Computed values

Cl$_6$Mg$_2$Pb (P$\bar{3}$1m); TM; conventional cell volume 222.0 Å³; number of atoms in the cell 9; volume per atom 24.67 Å³